First-principles data

CsPaUO6 in Imma | r2SCAN meta-GGA | main component Vzz of the EFG tensor at Cs: 0.25 ×10²¹ V/m² | asymmetry parameter of the electric field gradient at Cs: 0.18 | magnitude of the Cs quadrupole coupling constant: 0.021 MHz | highest zero-field quadrupole resonance frequency of the Cs nuclei: 0.004 MHz | main component Vzz of the EFG tensor at Pa: 9.43 ×10²¹ V/m² | asymmetry parameter of the electric field gradient at Pa: 0.82
Fm-3m NaCl(100) on R-3m MgAl2Se4(0001) | r2SCAN+rVV10 | work of separation W_sep: 0.172 J/m2 | shortest film–substrate distance: 3.49 Å | interfacial dipole energy: -0.0635 eV
orthorhombic BaIn₂O₄ in Pna2₁, #33 | r2SCANh, of the electrons alone, at long wavelengths | n: 1.881 | Δn: 0.050
tetragonal Ti₂RuCu in P4/mmm, #123 | r2SCAN meta-GGA | ΔHf: -0.41 eV per atom
B₂Ba₂O₅ gate dielectric on 4H-SiC | r2SCAN with hybrid band edges (remark: a learned potential made the glass) | valence band offset (VBO, barrier for holes): 2.432 eV
orthorhombic CdAsP in I2₁2₁2₁, #24, temperature: 600, bands: hse06, carriers: holes, doping: 19 | strained cells' stresses (r2SCAN) | longitudinal (P-wave) modulus fed into AMSET: 82 GPa
Pd3Au5 in Cmmm | r2SCAN meta-GGA | Pd–Au nearest-neighbor distance: 2.81 Å | Au–Au nearest-neighbor distance: 2.85 Å
monoclinic Zr(PO₄)F in C2/c, #15, n-type carriers | r2SCAN + spin-orbit coupling | maximum power factor divided by relaxation time at 300 K: 13 ×10¹⁰ W/(m K² s) | maximum power factor divided by relaxation time at 600 K: 22 ×10¹⁰ W/(m K² s) | maximum power factor divided by relaxation time at 900 K: 25 ×10¹⁰ W/(m K² s)
monoclinic Ca₃Ga₂ in C2/c, #15 | r2SCAN meta-GGA | resistivity × MFP, worst axis: 29.8 ×10⁻¹⁶ Ω m²
BaMgH3F in Cmcm | r2SCAN meta-GGA | electron effective mass along c: 0.30 m₀ | conduction-band effective mass along a: 0.54 m₀ | electron effective mass along the b axis: 0.79 m₀
Ba2AmSnO6 in Fm-3m | HSE06 hybrid DFT | theoretical electronic band gap: 2.39 eV
hexagonal Co(0001)/InN(0001)A junction | r2SCAN+rVV10 | shortest film–substrate distance: 1.83 Å | interfacial dipole energy: 0.30 eV
Ba2P7Br in P21/m | r2SCAN+rVV10 | C11: 59.2 GPa | C12: 20.4 GPa | C13: 27.5 GPa | C22: 57.7 GPa | C23: 19.3 GPa | C33: 62.9 GPa
Hg3CdO4 in P-43m, (210) surface | r2SCAN meta-GGA | E_surf: 0.50 J/m2
monoclinic Ba₃Pd₂Zn₄ in C2/m, #12 | r2SCAN meta-GGA | cell volume per atom: 27.2 Å^3/atom
cubic Co₇ZnN₂ in Fm-3m, #225 | r2SCAN meta-GGA | magnetic moment per atom: 1.07 μB per atom
α-germanium | HSE06 + spin-orbit coupling | intrinsic thermopower at 600 K: -312 μV/K | intrinsic thermopower at 900 K: -218 μV/K
delafossite AgInO2 in R-3m, (01-12) surface, ending in O over AgIn | r2SCAN meta-GGA | offset of occupied surface levels above the VB edge: 0.14 eV | direction-averaged surface stress (tensile positive): 0.9 N/m
hexagonal CaAs in P-62m, #189 | r2SCAN+rVV10 | incompressibility: 52 GPa
monoclinic InGa₃SbAs₃ in Pm, #6 | r2SCAN+rVV10 | ΔHf: -0.29 eV per atom
monoclinic Cu₂ZrSn₂S₅ in C2/m, #12 | r2SCAN meta-GGA | mean net atomic charge of Cu from Bader analysis: 0.47 e | mean net atomic charge of Zr from Bader analysis: 2.13 e | mean net atomic charge of Sn from Bader analysis: 1.16 e | mean net atomic charge of S from Bader analysis: -1.08 e
Ba(OH)2·H2O in Pmc21 | r2SCAN+rVV10 shifted to the HSE06 gap | long-wavelength limit of the optical refractive index n∞: 1.66 | electronic part of the relative permittivity (εel): 2.74 | index of refraction at 589 nm: 1.67 | static electronic birefringence: 0.044 | double refraction for 589 nm light: 0.047 | Abbe value: 64
triclinic Pd(O₂)F₂ in P-1, #2 | r2SCAN+rVV10 | C24: -5.6 GPa | C25: -5.2 GPa | C26: 5.6 GPa | C34: -9.8 GPa | C35: -9.2 GPa | C36: 6.7 GPa
ZnGeAsP in Cc, Al on Ge's site, in the growth that favours it most | r2SCAN with HSE06 band edges | ΔEf(q = 0) with the Fermi energy at the VBM: 0.61 eV | ΔEf(q = -1) with the Fermi energy at the VBM: 0.63 eV
SrMg3(P2O7)2 in P21/c | r2SCAN meta-GGA | modulus of rigidity (G): 58.7 GPa | modulus of elasticity: 146 GPa | Poisson's coefficient ν: 0.24 | density: 3.34 g/cc | bulk modulus (K): 92.6 GPa | universal anisotropy index (5G_V/GR + KV/KR − 6): 0.15
GaP(110)/Th₃N₄(01-15) junction, fit 3 | r2SCAN+rVV10 | work of separation W_sep: 1.34 J/m2 | shortest film–substrate distance: 1.91 Å | interfacial dipole energy: 1.23 eV
orthorhombic Ta₃NbB(150) slab in Cmcm, #63 | r2SCAN+rVV10 | E_surf: 3.44 J/m2
triclinic AsTeSe₂ in P1, #1 | r2SCAN+rVV10 (remark: without LO-TO splitting) | highest Γ-point phonon frequency: 270 cm⁻¹
monoclinic Ti₂TeSe₃ in Pm, #6 | r2SCAN+rVV10 | main component Vzz of the EFG tensor at Te: -15.7 ×10²¹ V/m² | asymmetry parameter of the electric field gradient at Te: 0.94
LiAcOsH6 in P-6m2 | r2SCAN meta-GGA | formation energy relative to the convex hull: 66 meV/atom | atomization energy per atom: 3.48 eV per atom | density: 7.67 g/cc | ΔEf with SOC: -0.455 eV per atom
rhombohedral Mg₃NiCl₈ in R-3m, #166 | r2SCAN+U+rVV10 | ΔHf: -1.87 eV per atom
tetragonal HfZr₃Fe₄ in P4/mmm, #123 | r2SCAN meta-GGA | interband part of Im ε(ω) at a photon energy of 0.5 eV: 33 | interband part of Im ε(ω) at a photon energy of 0.75 eV: 43 | interband part of Im ε(ω) at a photon energy of 1 eV: 44 | interband part of Im ε(ω) at a photon energy of 1.25 eV: 36 | interband part of Im ε(ω) at a photon energy of 1.5 eV: 29 | interband part of Im ε(ω) at a photon energy of 2 eV: 23